First-principles data

Within r2SCAN meta-GGA, silver(I) metaphosphate (AgPO₃) (P2₁/c, monoclinic) (remark: without LO-TO splitting) is found to have a highest Γ-point phonon frequency of 1229 cm^-1.
intermetallic Ti₂Co (Cmcm, orthorhombic) was studied in r2SCAN meta-GGA, where its J_s equals 0.008 T and its spin polarization P at the Fermi energy equals 40 %.
Within DFT (PBEsol), the lithium yttrium palladium germanide LiYPdGe (F4̄3m, cubic) is found to have a softest optical mode frequency at q = 0 (negative if unstable) of 136.9 cm^-1 and a linear birefringence (e-ray index minus o-ray index) of 0.000.
Within r2SCAN meta-GGA, La3Sn7 (Cmmm) is found to have a slope of ω(P) for the highest-energy phonon of 3.9 cm-1/GPa, a −d ln ω_max/d ln V of 1.40, a minimum Grüneisen coefficient of vibrational modes with wavenumbers of at least 50 cm-1 of 0.3 and a bulk modulus (K) of 53 GPa.
Within MACE-MPA-0 (machine-learned potential), ZrAu4 (I4/m) is found to have a volume per atom of 18.4 A^3/atom.
ScCoSi (P4/nmm) was studied in r2SCAN meta-GGA, where its E_form equals -0.74 eV/atom.
Within r2SCAN meta-GGA, V5Ge (Cmmm) is found to have a magnetization M of 0.00 μB/atom.
A substitutional Sn impurity at the In site (Sn_{In}) in In₂MoO₄(TeO₃)₂ (P2₁/c, monoclinic) (crystallographic site 4e, x/a = 0.18, y/b = 0.74, z/c = 0.13) was studied in HSE06 hybrid DFT, where its E(+/0) - E_VBM equals 3.18 eV, its E_CBM - E(+/0) equals 0.74 eV, its E(0/-) - E_VBM equals 3.58 eV and its E_CBM - E(0/-) equals 0.34 eV.
Within HSE06 hybrid DFT, the (010) ordered InAs₀.₂₅Sb₀.₇₅ surface (C2/m, monoclinic) (8.3 Å thin film) is found to have a work function of 4.72 eV.
A Cl interstitial (Clᵢ) in hafnium(IV) silicate (HfSiO₄) (I4₁/amd, tetragonal) was studied in HSE06 hybrid DFT, where its E(+/-) - E_VBM equals 2.65 eV and its E_CBM - E(+/-) equals 4.58 eV.
Al on Si's site in orthorhombic Ba2SiO4 (Pnma) (in the growth that favours it most) was studied in r2SCAN with HSE06 band edges (remark: further charges may be stable), where its defect formation enthalpy with the Fermi energy at midgap equals -0.87 eV.
Y on the As site (Y_{As}) in zircon-type yttrium orthoarsenate (I4₁/amd, tetragonal) was studied in r2SCAN with HSE06 band edges, where its unpaired-spin count for q = -2 equals 0.00.